Calculated properties

We ran r²SCAN+rVV10 with HSE06 band edges on tin substituting for antimony in YSbSe$_3$ (P2$_1$/m) and found that its ZPL energy for electron capture by the 0 charge state is 1.01 eV, its lattice relaxation energy for electron capture by the 0 charge state is 0.28 eV, its average phonon energy ⟨ħω⟩ for electron trapping at a defect of charge 0 is 20 meV, its lower limit of the Huang-Rhys parameter for electron capture at q = 0 is 14.1, its classical NMP barrier (e⁻ capture, initial charge state 0) is 0.46 eV and its E$_{em}$ (radiative e⁻ capture, initial charge 0) is 0.73 eV.
We ran r²SCAN+rVV10 on AuZn$_3$ (Pm-3m) and found that its D(E) averaged from about 0.2 eV below to about 0.2 eV above E$_F$ is 0.227 states/eV per atom and its average band velocity magnitude at E$_F$ is 13.96 10⁵ m/s.
We ran r²SCAN on Ti$_4$ZnC$_2$As (P-6m2) and found that its real permittivity ε′ at 633 nm is 3.4 and its ε$_2$ at 633 nm is 15.
We ran r²SCAN on the (01-12) face of MgSn(BO$_3$)$_2$ (R-3) (outermost layer a half-occupied layer of O, subsurface a half-occupied layer of B$_2$O$_2$, a half-occupied layer of O and MgSn) and found that its surface energy is 1.11 J/m².
When the (111) face of FeSi-type RuSi (outermost layer a half-occupied layer of Ru, subsurface Si, from the bulk band edges) is calculated with HSE06, the surface ionization energy is 5.01 eV.
When La$_2$CdGeO$_6$ (R-3) is calculated with r²SCAN, the energy above the ground-state hull is 52 meV atom⁻¹, the E$_{coh}$ per atom is 5.68 eV atom⁻¹ and the density is 7.12 g/cm3.
When elpasolite Cs2NaSbCl6 is calculated with r²SCAN, calibrated, the ¹²¹Sb isomer shift is -10.95 mm/s.
When hexagonal TaB$_2$ is calculated with r²SCAN (remark: metallic, and in good metals electrons carry most of the heat), the Wiedemann–Franz estimate of κ$_e$ at T = 300 K is 62 W/m·K, the B/G is 1.54, the longitudinal wave speed c$_L$ is 6.93 km s⁻¹, the transverse speed of sound is 4.09 km s⁻¹, the average elastic wave velocity v$_m$ is 4.53 km s⁻¹, the Debye temperature (Θ$_D$) is 645 K and the minimal lattice thermal conductivity (k$_{min}$) is 1.9 W/m·K. In experiments on it, the Debye temperature is 545 K.
When Sr2PtAuP2 (P-6m2) is calculated with r²SCAN, the ⟨V$_{Bader}$⟩(Sr) is 18.2 Å³, the ⟨V$_{Bader}$⟩(Pt) is 26.3 Å³, the ⟨V$_{Bader}$⟩(Au) is 26.1 Å³ and the ⟨V$_{Bader}$⟩(P) is 23.2 Å³.
When K$_2$Cu$_3$PdF$_{12}$ (C2) is calculated with r²SCAN, the energy above the ground-state hull is 30 meV atom⁻¹, the E$_{coh}$ per atom is 3.61 eV atom⁻¹ and the density is 3.64 g/cm3.
When TaAt4 (C2/m) is calculated with r²SCAN+rVV10, the Ta-site V$_{zz}$ is -5.54 ×10²¹ V/m², the Ta quadrupolar asymmetry parameter η$_Q$ is 0.75, the modulus of the tantalum nuclear quadrupole coupling e²Qq/h is 425 MHz and the highest ν$_{NQR}$(Ta) is 85.6 MHz.
We ran r²SCAN+rVV10 with HSE06 band edges on the indium antimonide (110)/strontium titanate (110) interface, lattice match 2 and found that its barrier height for holes going from InSb to SrTiO$_3$ is 2.53 eV and its barrier height for electrons going from SrTiO$_3$ to InSb is -0.718 eV.